First-principles data

r²SCAN gives Hf3Zr3Co4 (space group Amm2) a unit cell volume of 348.0 Å³ and a number of formula units Z of 2.